Computed values

Tl3TiCl7 in Cm | r2SCAN+rVV10 | E_above_hull 71 meV/atom | cohesive energy per atom 3.44 eV per atom | density 4.79 g/cc | ΔHf (incl. SOC) -1.473 eV per atom
CsCuFe2Br8 in C2/m | r2SCAN+U+rVV10 | E_above_hull 79 meV/atom | density 4.09 g/cc
CsAs3O8 in C2/c | r²SCAN | E_above_hull 0.0 meV/atom | cohesive energy per atom 4.12 eV per atom | density 4.56 g/cc
ordered CsSr0.5Ca0.5Br3 in Fm-3m | r2SCAN+rVV10 | E_above_hull 22 meV/atom | cohesive energy per atom 3.72 eV per atom | density 3.75 g/cc
Cs4Be3O5 in C2/c | r²SCAN | E_above_hull 9 meV/atom | cohesive energy per atom 4.49 eV per atom | density 4.74 g/cc
BaV12S16 in Cm | r²SCAN | E_above_hull 7 meV/atom | cohesive energy per atom 5.01 eV per atom | density 4.00 g/cc
CsAs2Te4 in P1 | r2SCAN+rVV10 | E_above_hull 60 meV/atom | cohesive energy per atom 2.70 eV per atom | density 5.02 g/cc | ΔHf (incl. SOC) -0.284 eV per atom
AcRuTlH6 in P3m1 | r²SCAN | E_above_hull 0.0 meV/atom | cohesive energy per atom 3.24 eV per atom | density 8.52 g/cc | ΔHf (incl. SOC) -0.351 eV per atom
Na4NiF6 in R-3c | r2SCAN+U | E_above_hull 36 meV/atom | density 3.32 g/cc
Cs2RbUBr8 in P2/m | r2SCAN+rVV10 | E_above_hull 100 meV/atom | cohesive energy per atom 3.37 eV per atom | density 4.04 g/cc | ΔHf (incl. SOC) -1.688 eV per atom
Cs3Br3F in C2/m | r2SCAN+rVV10 | E_above_hull 101 meV/atom | cohesive energy per atom 3.03 eV per atom | density 3.95 g/cc
Rb3Na2NpF9 in P-3m1 | r²SCAN | E_above_hull 47 meV/atom | cohesive energy per atom 4.42 eV per atom | density 4.39 g/cc